[r²SCAN] Be2Si2C3 (P4_2/nmc, #137): volume of the unit cell = 123.3 Å³, number of atoms in the cell = 14
[PBEsol+D3(BJ)] In3Ga3S3TeSe2 (P31m, #157): volume of the unit cell (12 atoms) = 294.3 Å³
[r²SCAN] LiCa3RuO6 (R-3c): volume of the unit cell (hexagonal axes, 66 atoms) = 786.7 Å³, volume per atom = 11.92 Å³
[MACE-MPA-0 (machine-learned potential)] HfNi6Al (Amm2, #38): volume of the unit cell (48 atoms) = 584.5 Å³, volume per atom = 12.18 Å³
[GGA-PBEsol] Mn8Ge (I4/mmm, #139): volume of the unit cell = 192.8 Å³, number of formula units Z = 2
[GGA-PBEsol] ZrSi2 (Fddd): volume of the unit cell = 389.0 Å³, number of atoms in the cell = 24
[MACE-MPA-0+D3(BJ) (machine-learned potential)] InSBr (Pmn21): volume of the unit cell = 181.3 Å³, number of atoms in the cell = 6, volume per atom = 30.22 Å³
[LDA] Zr2SiPb (Pmn2_1, #31): volume of the unit cell (Z = 2) = 160.5 Å³
[r²SCAN] K2(HCO3)F·H2O (P21/m): volume of the unit cell (22 atoms) = 278.7 Å³
[r²SCAN] Ti2V2ZnAlC2 (Imm2, #44): volume of the unit cell = 406.7 Å³, number of formula units Z = 4
[GGA-PBEsol] LaSn2BiO6 (R-3, #148): volume of the unit cell (hexagonal axes, 30 atoms) = 490.8 Å³
[r²SCAN] Ta2Si (I4/mcm): volume of the unit cell (12 atoms) = 192.1 Å³, volume per atom = 16.01 Å³
[LDA] AgAlS2 (Pna2_1, #33): volume of the unit cell (16 atoms) = 322.9 Å³, volume per atom = 20.18 Å³
[BLYP] CaSn2Te3 (P-3m1, #164): volume of the unit cell = 214.0 Å³, number of atoms in the cell = 6
[GGA-PBE] Ni3Ta2S8 (C2/m, #12): volume of the unit cell = 553.8 Å³, number of formula units Z = 2
[GGA-PBE] Zn(OH)2 (P2_12_12_1, #19): volume of the unit cell = 216.4 Å³, number of atoms in the cell = 20
[GFN1-xTB (tight binding)] B4NPAs2 (R3m, #160): volume of the unit cell (hexagonal axes) = 266.9 Å³, number of formula units Z = 3, volume per atom = 11.12 Å³
[MACE-MPA-0 (machine-learned potential)] NbSi (Pnma, #62): volume of the unit cell = 122.1 Å³, number of formula units Z = 4
[r²SCAN] NiPd4 (I4/mmm, #139): volume of the unit cell (10 atoms) = 141.6 Å³, volume per atom = 14.16 Å³
[r²SCAN] HfIrCuAl (Imm2): volume of the unit cell (8 atoms) = 122.2 Å³, volume per atom = 15.28 Å³
[r²SCAN] Lu2Pd2Pb (P4/mbm, #127): volume of the unit cell (Z = 2) = 214.0 Å³
[r²SCAN] Rh5CuAl4 (P4/mmm, #123): volume of the unit cell (Z = 1) = 131.0 Å³
[GGA-PBEsol] CaIrO3-type Ga2O3 (Cmcm): volume of the unit cell (Z = 4) = 185.0 Å³, volume per atom = 9.248 Å³
[r²SCAN] Zr5WC3 (P3m1, #156): volume of the unit cell (Z = 1) = 147.3 Å³
[r2SCAN+SOC] CaIr2B2 (Fddd, #70): volume of the unit cell (Z = 8) = 584.7 Å³
[r²SCAN] LaCuZnP2 (P3m1, #156): volume of the unit cell = 96.70 Å³, number of atoms in the cell = 5
[r2SCAN+D3(BJ)] TiHfZrTaSe8 (Cm, #8): volume of the unit cell (24 atoms) = 565.7 Å³
[RPBE] NaH (Fm-3m, #225): volume of the unit cell = 119.6 Å³, number of atoms in the cell = 8
[r²SCAN] BaPd5Si12 (C2/m): volume of the unit cell = 1231 Å³, number of formula units Z = 4, volume per atom = 17.10 Å³
[revPBE] NaAs (P4/mmm, #123): volume of the unit cell (2 atoms) = 43.67 Å³
[PBEsol+D3] K2AuH5 (I4mm): volume of the unit cell = 257.5 Å³, number of atoms in the cell = 16, volume per atom = 16.10 Å³
[r2SCAN+SOC] LaLu2Ag (P4mm, #99): volume of the unit cell (4 atoms) = 112.8 Å³